Simulation summary

GGA-PBEsol gives F7Li4Mn (space group F-43m, #216) a volume of the conventional unit cell of 589.3 Å³, a number of atoms in the cell of 48 and a volume per atom of 12.28 Å³.
r²SCAN+rVV10 predicts that Rb2S2 (space group P-62m) has a volume of the conventional unit cell of 406.0 Å³ and a number of formula units Z of 3.